First-principles data

Within r²SCAN+D3(BJ), AlSeAt [#12] is found to have a volume of the conventional unit cell (12 atoms) of 405.7 Å³ and a volume per atom of 33.81 Å³. Within DFT (r2SCAN), Pd2GaSn3 [R3m] is found to have a unit cell volume (hexagonal axes, 18 atoms) of 383.0 Å³. Within DFT (r2SCAN), V3IrRh2 [C2/m] is found to have a conventional cell volume (Z = 2) of 161.8 Å³ and a volume per atom of 13.48 Å³. Ag₂PbMnCl₆ [#148] was studied in hybrid DFT (HSE06), where its unit cell volume (hexagonal axes, Z = 3) equals 799.7 Å³. Sr3HfZr2O9 [P4/mmm] was studied in DFT-PBE, where its cell volume V equals 216.4 Å³ and its number of atoms in the cell equals 15. Within DFT (r2SCAN), LaPt₅ [#191] is found to have a volume of the conventional unit cell (6 atoms) of 112.2 Å³. Within EAM (force field), FeCo₄Pd₅PtCu [#6] is found to have a unit cell volume of 157.8 Å³ and a number of atoms in the cell of 12. Within PET-OMAD-S+D3(BJ) (machine-learned potential), Mg₆P₃BrCl₂ [#155] is found to have a volume of the conventional unit cell (hexagonal axes, 36 atoms) of 796.8 Å³ and a volume per atom of 22.13 Å³. Within PET-OMat-S (machine-learned potential), ScNi₂Ge₃ [#139] is found to have a cell volume of 380.1 Å³ and a number of atoms in the cell of 24. NiSbS [P213] was studied in DFT (r2SCAN), where its unit-cell volume (Z = 4) equals 208.9 Å³. HfZr₃N₄ [#221] was studied in PET-OMAD-S (machine-learned potential), where its volume of the conventional unit cell equals 93.34 Å³ and its number of formula units Z equals 1. Zr₃Pt₄Sb₄ [#121] was studied in DFT (r2SCAN), where its unit cell volume (Z = 2) equals 510.6 Å³. Within DFT (r2SCAN), CsLa₂Te₂F₃ [#166] is found to have a unit-cell volume (hexagonal axes, Z = 3) of 629.8 Å³. Within BEEF-vdW, α-Bi₂O₃ [#14] is found to have a unit cell volume of 353.4 Å³ and a number of formula units Z of 4. Within DFT-PBE, Fe3Co2Mn [Cmmm] is found to have a unit cell volume (12 atoms) of 137.6 Å³. Pd3InSnBi [R3] was studied in OFR2, where its cell volume V (hexagonal axes, Z = 3) equals 365.4 Å³ and its volume per atom equals 20.30 Å³.